* BaInAlTe4 (space group No. 125): DFT-r2SCAN volume of the conventional unit cell 535.2 Å³, number of atoms in the cell 14, volume per atom 38.23 Å³
* RhPt3Zn4 (space group No. 123): DFT-PBEsol unit-cell volume (8 atoms) 109.4 Å³
* CsYCdSe3 (space group No. 63): optB86b-vdW cell volume 744.2 Å³, number of formula units Z 4
* CuAu-ordered GaAlAs2 (space group No. 115): GFN1-xTB (tight binding) unit cell volume 91.24 Å³, number of formula units Z 1, volume per atom 22.81 Å³